{"formula": "MgO(100)/tetragonal ZrO2(001) junction", "xc": "r2SCAN+rVV10 with HSE06 band edges", "valence band discontinuity ΔE_v (positive if higher in MgO) [eV]": 2.06, "conduction band discontinuity ΔE_c (positive if higher in MgO) [eV]": 3.06}
{"formula": "Mg3P2(110)/CoCr2O4(110) junction", "xc": "r2SCAN+rVV10 with HSE06 band edges", "valence band discontinuity ΔE_v (positive if higher in Mg3P2) [eV]": 0.79, "conduction band discontinuity ΔE_c (positive if higher in Mg3P2) [eV]": -0.83}
{"formula": "cubic BN(110)/Rh2O3(100) junction, lattice match 2", "xc": "r2SCAN+rVV10 with HSE06 band edges", "valence band discontinuity ΔE_v (positive if higher in BN) [eV]": -0.645, "conduction band discontinuity ΔE_c (positive if higher in BN) [eV]": 2.58}
{"formula": "SrO(100)/CaO(100) junction", "xc": "r2SCAN+rVV10 with HSE06 band edges", "valence band discontinuity ΔE_v (positive if higher in SrO) [eV]": 0.0739, "conduction band discontinuity ΔE_c (positive if higher in SrO) [eV]": -0.463}
{"formula": "LaInO3(100)/Ge(110) junction", "xc": "r2SCAN+rVV10 with HSE06 band edges", "valence band discontinuity ΔE_v (positive if higher in LaInO3) [eV]": -2.76, "conduction band discontinuity ΔE_c (positive if higher in LaInO3) [eV]": 0.92}
{"formula": "P63/mmc MoTe2(0001) on F-43m BeS(111)A, fit 2", "xc": "r2SCAN+rVV10 with HSE06 band edges", "valence band discontinuity ΔE_v (positive if higher in MoTe2) [eV]": 0.685, "conduction band discontinuity ΔE_c (positive if higher in MoTe2) [eV]": -2.19}
{"formula": "F-43m GaAs(110) on P-4m2 AlGaAs2(100) [zincblende (110)]", "expt.": "the interface of GaAs with Ga0.5Al0.5As: valence band offset 210 meV, or 0.21 eV (in size, deduced from two-dimensional hole gas at modulation-doped heterojunction)", "xc": "HSE", "remark": "not checked against measurements", "valence band discontinuity ΔE_v (positive if higher in GaAs) [eV]": 0.26, "conduction band discontinuity ΔE_c (positive if higher in GaAs) [eV]": -0.17}
{"formula": "Lu2Ti2O7(110)/Rb2PtCl6(110) junction", "xc": "r2SCAN+rVV10 with HSE06 band edges", "valence band discontinuity ΔE_v (positive if higher in Lu2Ti2O7) [eV]": 0.635, "conduction band discontinuity ΔE_c (positive if higher in Lu2Ti2O7) [eV]": 1.89}